Simulation summary

compound & symmetry & functional & result \\
\hline
La$_4$MgAg$_3$ & Pmmm, #47 & r²SCAN & conventional cell volume 228.8 Å³; number of atoms in the cell 8; volume per atom 28.60 Å³ \\
Ti$_2$TaAl$_3$ & Cmmm, #65 & SOGGA11 & conventional cell volume (12 atoms) 201.9 Å³; volume per atom 16.83 Å³ \\